First-principles data

Q: What does DFT (r2SCAN) give for Zr₁₀FeSb₅ (space group I422)?
A: The energy above the ground-state hull is 2 meV per atom, the atomisation energy per atom is 5.35 eV atom⁻¹, the Fermi-level density of states is 0.66 per eV per atom, the band-structure Sommerfeld coefficient γ_band is 25.0 mJ/(mol K²), the crystal density is 7.55 g/cm3 and the ΔH_f (incl. SOC) is -0.703 eV atom⁻¹.

Q: What does r²SCAN, harmonic give for Li₂Rh (space group P6/mmm)?
A: The r2SCAN ratio of the top to the bottom of the first phonon gap (1 if gapless) is 1, the r2SCAN zero-point vibrational energy is 49.6 meV per atom and the lattice vibrational entropy (r2SCAN, T = 298 K) is 73.5 J/(mol K).

Task: estimate the DFT (r2SCAN) result for PdAg3 (space group I4/mmm).
Answer: energy above the ground-state hull 0.0 meV per atom, atomisation energy per atom 3.25 eV atom⁻¹, Fermi-level density of states 0.26 per eV per atom, band-structure Sommerfeld coefficient γ_band 2.44 mJ/(mol K²) and crystal density 10.76 g/cm3

Q: What does DFT (r2SCAN) give for CsRb6Au2O (space group P1)?
A: The energy above the ground-state hull is 38 meV per atom, the atomisation energy per atom is 1.93 eV atom⁻¹, the Fermi-level density of states is 0.44 per eV per atom, the band-structure Sommerfeld coefficient γ_band is 10.5 mJ/(mol K²), the crystal density is 3.48 g/cm3 and the ΔH_f (incl. SOC) is -0.420 eV atom⁻¹.

Q: What does DFT (r2SCAN) give for Er₉Fe₁₀Ge₁₀ (space group Immm)?
A: The energy above the ground-state hull is 47 meV per atom, the Fermi-level density of states is 0.49 per eV per atom, the band-structure Sommerfeld coefficient γ_band is 33.3 mJ/(mol K²), the crystal density is 9.09 g/cm3 and the net non-4f magnetic moment is 0.00 μB per formula unit.

Q: What does r²SCAN+U give for CrTiAsO₆ (space group P3̄1c)?
A: The heat capacity C_v at 50 K is 9.9 J/(mol K), the heat capacity C_v at 100 K is 42.3 J/(mol K), the heat capacity C_v at 200 K is 112.5 J/(mol K), the heat capacity C_v at 298 K is 156.6 J/(mol K), the heat capacity C_v at 600 K is 203.4 J/(mol K) and the heat capacity C_v at 1000 K is 216.0 J/(mol K).

Q: What does a learned potential, harmonic, on a structure that the potential relaxed and DFT didn't give for ZnAlSbTe (space group Pmn2₁)?
A: The MLIP ratio of the top to the bottom of the first phonon gap (1 if gapless) is 1.08, the zero-point energy from a machine-learned potential is 31.0 meV per atom and the MLIP vibrational entropy S_vib at 298 K is 145.2 J/(mol K).

Task: estimate the r²SCAN+rVV10 result for melt-quenched amorphous HfTaYOx (Hf:Ta:Y = 55:34:11) (remark: a learned potential made the glass).
Answer: vibrational entropy S_vib at 300 K 2.42 k_B per atom and energy of zero-point motion 69.0 meV per atom

Q: What does PBEsol+DMFT give for Hf₂NbRh₆Zn₃ (space group Immm) (-2.25% [010] uniaxial strain, lateral dimensions fixed)?
A: The Sommerfeld coefficient γ is 11.18 mJ/(mol K²).

Task: estimate the PET-MAD, harmonic, at constant volume, on a structure that the potential relaxed and DFT didn't result for BaWF₈ (space group P4/nmm).
Answer: constant-volume heat capacity C_V at 298 K (MLIP, harmonic approximation) 202 J/(mol K)

Task: estimate the DFT (r2SCAN) result for BaAu6Sn8 (space group R-3).
Answer: energy above the ground-state hull 132 meV per atom, atomisation energy per atom 3.40 eV atom⁻¹, Fermi-level density of states 0.44 per eV per atom, band-structure Sommerfeld coefficient γ_band 15.5 mJ/(mol K²), crystal density 9.37 g/cm3 and ΔH_f (incl. SOC) -0.164 eV atom⁻¹

Task: estimate the DFT (r2SCAN) result for SrPt₂AlGe (space group P4/nmm).
Answer: energy above the ground-state hull 78 meV per atom, atomisation energy per atom 5.09 eV atom⁻¹, Fermi-level density of states 0.54 per eV per atom, band-structure Sommerfeld coefficient γ_band 6.35 mJ/(mol K²), crystal density 9.77 g/cm3 and ΔH_f (incl. SOC) -0.945 eV atom⁻¹

Q: What does DFT (r2SCAN) give for Y₃Rh₇Pd₂ (space group R3̄m)?
A: The energy above the ground-state hull is 29 meV per atom, the atomisation energy per atom is 5.52 eV atom⁻¹, the Fermi-level density of states is 0.73 per eV per atom, the band-structure Sommerfeld coefficient γ_band is 20.5 mJ/(mol K²) and the crystal density is 9.61 g/cm3.

Task: estimate the PBEsol+DMFT result for VCrIr₃Fe₃ (space group P6̄m2).
Answer: Sommerfeld coefficient γ 53.616 mJ/(mol K²)

Task: estimate the PBEsol+DMFT result for a (100)-oriented MgNiP surface (space group P4/nmm) (9.4 Å thin film).
Answer: Sommerfeld coefficient γ 5.454 mJ/(mol K²)

Task: estimate the DFT (r2SCAN) result for La₂Mg₁₅Al₂ (space group R3̄m).
Answer: energy above the ground-state hull 43 meV per atom, atomisation energy per atom 2.23 eV atom⁻¹, Fermi-level density of states 0.28 per eV per atom, band-structure Sommerfeld coefficient γ_band 12.3 mJ/(mol K²) and crystal density 2.56 g/cm3

Task: estimate the DFT (r2SCAN) result for BaAg₃Zn₂ (space group Cmcm).
Answer: energy above the ground-state hull 0.0 meV per atom, atomisation energy per atom 2.49 eV atom⁻¹, Fermi-level density of states 0.42 per eV per atom, band-structure Sommerfeld coefficient γ_band 6.00 mJ/(mol K²) and crystal density 7.48 g/cm3

Task: estimate the PBEsol+DMFT result for a (100)-oriented LaRhSiN surface (space group P4/nmm) (4.0 Å thin film).
Answer: Sommerfeld coefficient γ 4.680 mJ/(mol K²)

Q: What does PBEsol+DMFT give for LaCo₃Al₂ (space group P6/mmm)?
A: The Sommerfeld coefficient γ is 30.324 mJ/(mol K²).

Task: estimate the DFT (r2SCAN) result for Mn₆FeCo (space group P4/mmm).
Answer: vibrational entropy S_vib at T = 50 K 10.4 J/(mol K), vibrational entropy S_vib at T = 100 K 56.8 J/(mol K), vibrational entropy S_vib at T = 200 K 154.4 J/(mol K), vibrational entropy S_vib at T = 298 K 225.6 J/(mol K), vibrational entropy S_vib at T = 600 K 359.2 J/(mol K) and vibrational entropy S_vib at T = 1000 K 460.0 J/(mol K)

Task: estimate the r²SCAN+rVV10 result for RbV₃Sb₅ (space group P6/mmm).
Answer: energy above the ground-state hull 6 meV per atom, atomisation energy per atom 3.61 eV atom⁻¹, Fermi-level density of states 0.33 per eV per atom, band-structure Sommerfeld coefficient γ_band 6.93 mJ/(mol K²), crystal density 5.93 g/cm3 and ΔH_f (incl. SOC) -0.320 eV atom⁻¹

Q: What does DFT (r2SCAN) give for Sc₃TiGa₄ (space group Pmma)?
A: The energy above the ground-state hull is 71 meV per atom, the atomisation energy per atom is 4.09 eV atom⁻¹, the Fermi-level density of states is 0.39 per eV per atom, the band-structure Sommerfeld coefficient γ_band is 7.28 mJ/(mol K²) and the crystal density is 5.36 g/cm3.

Task: estimate the DFT (r2SCAN) result for YHfPd2 (space group P4/mmm).
Answer: energy above the ground-state hull 51 meV per atom, atomisation energy per atom 5.42 eV atom⁻¹, Fermi-level density of states 0.82 per eV per atom, band-structure Sommerfeld coefficient γ_band 7.72 mJ/(mol K²), crystal density 9.99 g/cm3 and ΔH_f (incl. SOC) -0.752 eV atom⁻¹

Q: What does r²SCAN+rVV10 give for Tl₄Bi₃MnS₈ (space group R3̄m)?
A: The energy above the ground-state hull is 35 meV per atom, the atomisation energy per atom is 3.35 eV atom⁻¹, the Fermi-level density of states is 0.29 per eV per atom, the band-structure Sommerfeld coefficient γ_band is 10.9 mJ/(mol K²), the crystal density is 7.27 g/cm3 and the ΔH_f (incl. SOC) is -0.434 eV atom⁻¹.